Q: What does DFT (r2SCAN) give for Sn2NaCsO3 in R32?
A: The computed min. direct gap is 2.12 eV.

Q: What does r2SCAN+rVV10 give for Y2CeCs2S6 in C2/m?
A: The ΔHf is -2.14 eV/atom.

Q: What does DFT (r2SCAN) give for EuLaGe2O7 in C2?
A: The average Bader volume per La atom is 19.6 Å3, the average Bader volume per Eu atom is 16.0 Å3, the average Bader volume per Ge atom is 8.0 Å3 and the average Bader volume per O atom is 16.5 Å3.

Q: What does DFT (r2SCAN) give for ordered CuSi0.5Ge0.5AsS in R3m (superlattice with a 2 + 2 repeat)?
A: The mean density of states in a window of roughly ±0.4 eV centred on EF is 0.067 states/eV per atom.

Q: What does DFT (r2SCAN) give for CaSrNF in R3m?
A: The optical dielectric constant is 4.15, the ionic dielectric constant is 14.5, the refractive index is 2.04, the linear birefringence is 0.188, the reflectance in the transparent region below the gap is 0.117 and the electronic contribution to the polarizability is 8.34 Å³ per formula unit.

Task: estimate the DFT (r2SCAN) result for Ti3Cu2O in P4132.
Answer: ΔHf -1.03 eV/atom

Q: What does DFT (r2SCAN) give for InZnY2 in P4/mmm?
A: The mean density of states in a window of roughly ±0.4 eV centred on EF is 0.590 states/eV per atom.

Task: estimate the r2SCAN+rVV10 result for RhRb2Br2Cl4 in I4/mmm.
Answer: ΔHf -1.41 eV/atom